First-principles data

## monoclinic C₂N₂S₂Sr (space group C2/m)
r²SCAN, of the electrons alone, at long wavelengths results
refractive index: 1.759
Δn: 0.445

## trigonal LaO₉Pa₃ (space group P3m1)
r²SCAN, of the electrons alone, at long wavelengths results
refractive index: 2.318
Δn: 0.012

## cubic O₆TeTl₂Zr (space group Fm3̄m)
r²SCAN, of the electrons alone, at long wavelengths results
refractive index: 2.380
Δn: 0.000

## rhombohedral Ca₂O₆SbSc (space group R3)
r²SCAN, of the electrons alone, at long wavelengths results
refractive index: 1.963
Δn: 0.029

## tetragonal AlKO₂ (space group I4̄2d)
r²SCAN, of the electrons alone, at long wavelengths results
refractive index: 1.606
Δn: 0.006
lab value: AlKO2 (cubic, Fd-3m): refractive index = 1.603 (single crystal, at 589 nm)

## trigonal S₂Ti (space group P3̄m1)
r²SCAN, of the electrons alone, at long wavelengths results
refractive index: 3.857
Δn: 1.894
lab value: refractive index = 3.7

## orthorhombic F₆Pb₂Sn (space group Aem2)
r²SCAN, of the electrons alone, at long wavelengths results
refractive index: 1.828
Δn: 0.040

## tetragonal CdLiPS₄ (space group I4̄)
r²SCAN, of the electrons alone, at long wavelengths results
refractive index: 2.081
Δn: 0.011

## hexagonal FISr (space group P6₃/mmc)
r²SCAN, of the electrons alone, at long wavelengths results
refractive index: 1.844
Δn: 0.008

## Pb2TmSbO6 (space group R-3)
r²SCAN, of the electrons alone, at long wavelengths results
refractive index: 2.300
Δn: 0.003

## monoclinic Cr₂KO₈Sc (space group C2/m)
r²SCAN, of the electrons alone, at long wavelengths results
refractive index: 1.807
Δn: 0.166

## scheelite-type GeHfO₄
r²SCAN, of the electrons alone, at long wavelengths results
refractive index: 2.083
Δn: 0.059

## orthorhombic Ca₂H₃O₆Sb (space group Pmn2₁)
r²SCAN, of the electrons alone, at long wavelengths results
refractive index: 1.772
Δn: 0.035

## tetragonal BiO₄Pa (space group I4₁/amd)
PBEsol, of the electrons alone, at long wavelengths results
refractive index: 2.654
Δn: 0.054

## cubic Cs₂F₆InTl (space group Fm3̄m)
r²SCAN, of the electrons alone, at long wavelengths results
refractive index: 1.590
Δn: 0.000

## monoclinic Cl₇Li₃Sr₂ (space group C2/m)
PBEsol, of the electrons alone, at long wavelengths results
refractive index: 1.781
Δn: 0.022

## GaAlV2O8 (space group Cm)
PBE, of the electrons alone, at long wavelengths results
refractive index: 2.280
Δn: 0.388

## rhombohedral B₂BaHfO₆ (space group R3̄)
r²SCAN, of the electrons alone, at long wavelengths results
refractive index: 1.787
Δn: 0.132

## trigonal AlCsO₈Se₂ (space group P3̄)
r²SCAN, of the electrons alone, at long wavelengths results
refractive index: 1.615
Δn: 0.022

## monoclinic Ba₅Ge₂S₁₉Zr₅ (space group P2₁)
r²SCAN, of the electrons alone, at long wavelengths results
refractive index: 2.795
Δn: 0.033

## Na4Al3Si3O12Cl (space group P-43n)
r²SCAN, of the electrons alone, at long wavelengths results
refractive index: 1.485
Δn: 0.000
lab value: refractive index = 1.483 (sodalite, at 589 nm, approximate)

## SrCaZr2O6 (space group P42mc)
r²SCAN, of the electrons alone, at long wavelengths results
refractive index: 2.061
Δn: 0.011

## trigonal CeCs₂F₆ (space group P3̄m1)
r²SCAN, of the electrons alone, at long wavelengths results
refractive index: 1.538
Δn: 0.034

## Li4Al3Ge3O12Cl (space group P-43n)
r²SCAN, of the electrons alone, at long wavelengths results
refractive index: 1.583
Δn: 0.000